1. Ba1 Ga2 Lu1 Pd2 in P-3m1: PET-MAD-S 1.6 (machine-learned potential) unit cell volume (6 atoms) 136.5 Å³
2. Ga1 N3 Sc2 in Amm2: r2SCAN meta-GGA unit cell volume (24 atoms) 304.5 Å³, volume per atom 12.69 Å³
3. hcp rhenium in P63/mmc: DFT (PBE) cell volume V (2 atoms) 29.93 Å³
4. Al4 Co2 Ni3 in P-31m: r2SCAN meta-GGA unit cell volume 210.2 Å³, number of atoms in the cell 18, volume per atom 11.68 Å³
5. rhombohedral Lu6MoO12: PET-OMAD-S (machine-learned potential) cell volume (hexagonal axes, 57 atoms) 731.5 Å³, volume per atom 12.83 Å³
6. Al1 O4 W1 in Cmmm: HSE06 hybrid DFT volume of the conventional unit cell 118.1 Å³, number of atoms in the cell 12
7. trigonal Te in P3121: r2SCAN meta-GGA unit-cell volume (3 atoms) 109.3 Å³, volume per atom 36.42 Å³
8. Eu3 Mg3 Sb4 in I-43d: PBE+U unit cell volume (40 atoms) 1194 Å³, volume per atom 29.86 Å³
9. Co1 Cu3 Ni2 in P3m1: EAM (force field) volume of the unit cell (6 atoms) 68.33 Å³
10. rock-salt SrO in Fm-3m: SevenNet-l3i5+D3(BJ) (machine-learned potential) cell volume 137.3 Å³, number of formula units Z 4
11. Al1 Pt2 Y1 in P63/mmc: DFT (PBEsol) cell volume V (Z = 2) 145.8 Å³, volume per atom 18.22 Å³
12. Hf2 N1 Ti1 in R-3m: r2SCAN meta-GGA unit cell volume (hexagonal axes) 195.4 Å³, number of formula units Z 3, volume per atom 16.28 Å³